First-principles data

| crystal | symmetry | method | result |
|---|---|---|---|
| trigonal Li4Sr2SbTe2Br | P3m1 | r²SCAN+rVV10 | conventional cell volume (10 atoms) 285.0 Å³; volume per atom 28.50 Å³ |
| tetragonal Ta2NiSi2 | P4/mbm | revTPSS | conventional cell volume 140.3 Å³; number of atoms in the cell 10 |